DFT (r2SCAN) gives NdMnGe3 (Cm) (remark: 4f moments left out) a magnetic moment per atom of 0.0 Bohr magnetons per atom.
DFT (r2SCAN) predicts that Fe2PdCu (I4/mmm) has a magnetic moment per atom of 1.6 Bohr magnetons per atom.
DFT-PBEsol predicts that the (001) Co3 Pd2 surface (C2/m) (4.1 Å thick layer) has a magnetic moment per atom of 1.3 Bohr magnetons per atom.
DFT (r2SCAN) gives Cu1 Ga1 Mg1 (Pnma) a magnetic moment per atom of 0.0 Bohr magnetons per atom.
r2SCAN+U gives Sr2Ca2Mn3O9 (Imm2) a magnetic moment per atom of 0.0 Bohr magnetons per atom.
r2SCAN+rVV10 gives Ni1 S4 (P-1) a magnetic moment per atom of 0.0 Bohr magnetons per atom.
DFT-PBE gives S4 Sn1 Ti3 V2 (P-6m2) a magnetic moment per atom of 0.0 Bohr magnetons per atom.
DFT (r2SCAN) gives Ir1 Sb1 Sc1 (Pnma) a magnetic moment per atom of 0.0 Bohr magnetons per atom.